First-principles data

formula  space group  functional  result
Li2CaGeSe2S2  Fmm2, no. 42  DFT-HSE06  unit cell volume (Z = 4) 682.9 Å³; volume per atom 21.34 Å³
B2NP  Cm, no. 8  PBE+D3(BJ)  unit cell volume 76.42 Å³; number of atoms in the cell 8; volume per atom 9.553 Å³
LaZrAs  I4/mmm, no. 139  r²SCAN+rVV10  unit cell volume (Z = 4) 296.3 Å³; volume per atom 24.69 Å³
SnSi2O6  C222, no. 21  DFT-PBEsol  unit cell volume 291.7 Å³; number of atoms in the cell 18; volume per atom 16.21 Å³